Simulation summary

AlKNa2F6 (Fm-3m, no. 225) | DFT (PBEsol) | volume of the unit cell: 604.0 Å³ | number of atoms in the cell: 40